Simulation summary

crystal; space group; functional; cell volume V [Å³]; number of atoms in the cell
AgCoRhF6; P312; r²SCAN; 125.8; 9